DFT results

With DFT-r2SCAN, we obtain for B<sub>2</sub>Co<sub>3</sub>Zr (#191) a colour CIELAB (L*) of 79, a colour CIELAB (a*) of 2, a colour CIELAB (b*) of 3 and a colour CIELAB (C*) of 4. With DFT-r2SCAN, we obtain for InNSc<sub>4</sub>Sn (#63) a bulk modulus of 87 GPa. Calculations on Ba4BiSn3O12 (Im-3m) with DFT-r2SCAN yield a formation energy of -2.32 eV/atom. Calculations on calcite-type AlBO<sub>3</sub> with G₀W₀@r2SCAN yield a calculated excess of the least direct gap over the band gap by G0W0 with spin-orbit coupling of 0.13 eV. With r2SCAN+rVV10, we obtain for LaSbSc (#129) a resistivity times mean free path along worst axis of 50.1 ×10⁻¹⁶ Ω m² and a spin polarisation of current of 73 %. Calculations on interstitial H in wurtzite ZnTe (P63mc) with r2SCAN+rVV10 with HSE06 band edges yield a transition level above valence band (+1/-1) of 0.88 eV and a transition level below conduction band (+1/-1) of 1.46 eV. Calculations on La<sub>2</sub>NiSn<sub>4</sub> (#38) with DFT-r2SCAN yield a states at Fermi level with spin-orbit coupling of 0.43 per eV per atom. Calculations on In<sub>6</sub>ScZr (#123) with DFT-r2SCAN yield an absorption of a small sphere in water (400 to 700 nm) of 14 μm²/μm³ and an absorption of a small sphere in water (700 to 1350 nm) of 4.9 μm²/μm³.